{"compound": "SrP2O6", "space_group": "P2_1/c, monoclinic", "system": "absolute temperature 300 K", "method": "DFT-r2SCAN", "κL ∥ a (within one 100 nm grain) [W/mK]": 2.4, "grain-interior phonon thermal conductivity parallel to b at 100 nm grain size [W/mK]": 1.1, "lattice thermal conductivity along the c axis within a single 100 nm grain [W/mK]": 1.2}
{"compound": "Ba2ThPuS6", "space_group": "P21/c", "method": "DFT-HSE06", "calculated band gap [eV]": 1.96}
{"compound": "Ti6NiSn2", "space_group": "P-62m", "method": "DFT-r2SCAN", "remark": "With all its spins parallel, the crystal lies 27 meV per spin above this order in r2SCAN, which is far less than in the model. So its spins don't follow the model, and none of these values can be relied on", "θCW [K]": -348}
{"compound": "SrMgH4", "space_group": "Cmc2_1, orthorhombic", "method": "DFT-HSE06", "calculated band gap [eV]": 3.70}
{"compound": "Hf2ZrNi4Sb4", "space_group": "I-42m", "system": "electrons", "method": "HSE06 with spin–orbit coupling", "(S²σ/τ)_max at T = 300 K [×10¹⁰ W/(m K² s)]": 12, "(S²σ/τ)_max at T = 600 K [×10¹⁰ W/(m K² s)]": 37, "(S²σ/τ)_max at T = 900 K [×10¹⁰ W/(m K² s)]": 69}
{"compound": "Ta4Nb2MnFe6H3", "space_group": "R32", "system": "double counting: fixed, bands: r2scan, kelvin: 600", "method": "r2SCAN+DMFT at 600 K with a fixed double counting", "magnetic-ion share of the DMFT DOS at the gap edge where that share is smaller (0 if gapless or if a wide band sets the gap) [%]": 0.00}
{"compound": "MnCrSnO6", "space_group": "P42nm", "method": "r2SCAN+U", "ΔE_hull [meV atom⁻¹]": 67, "density ρ [g/cc]": 5.79, "formation energy E_f calculated with spin–orbit coupling (SOC) [eV per atom]": -1.895}
{"compound": "Ga2AsP(001) (P-4m2) [zincblende (100)] with a LaZn5(10-10) (P6/mmm) overlayer", "method": "r2SCAN+rVV10", "remark": "this method failed a lab check: work of separation", "work of separation [J m⁻²]": 1.90}
{"compound": "HfTi2Pd2", "space_group": "I4/mmm, tetragonal", "method": "DFT-r2SCAN", "avg. Bader vol. (Hf) [Å^3]": 15.0, "avg. Bader vol. (Pd) [Å^3]": 21.2}
{"compound": "TlIn2CrCl6", "space_group": "P21/c", "method": "r2SCAN+U+rVV10", "Cr-site μ_spin magnitude (incl. SOC) [Bohr magnetons]": 2.74, "net spin moment with SOC [μB per formula unit]": 3.00}
{"compound": "CuAlGeS4", "space_group": "I-4, tetragonal", "system": "germanium on the aluminum site", "method": "r2SCAN with HSE06 band edges", "(0/+) defect level above the top of the valence band [eV]": 1.99, "(0/+) defect level below the bottom of the conduction band [eV]": 0.98, "(-/0) defect level above the top of the valence band [eV]": 2.17, "(-/0) defect level below the bottom of the conduction band [eV]": 0.81}
{"compound": "GaBAs2", "space_group": "R3m", "system": "at 7.5 GPa", "method": "DFT-PBEsol", "remark": "doubtful: the gap is so narrow that the bands may be crossed or inverted", "calculated Eg^dir [eV]": 0.550}